Task: estimate the TM result for neutral Nb_{Ta} (next to 8 Ta) in Ta6NbMo (#65) (periodic cell with 32 atoms).
Answer: density of states within about 0.4 eV of the Fermi energy 1.251 states/eV per atom

Q: What does r2SCAN give for neutral Fe_{Co} in ZrFeCo4 (#216) (periodic cell with 24 atoms)?
A: The density of states within about 0.4 eV of the Fermi energy is 0.900 states/eV per atom, the spin polarization around the Fermi energy is -56.45 %, the net magnetic moment of the simulation cell (spin only) is 35.34 μB and the largest local spin magnetic moment μ_spin is 3.103 μB.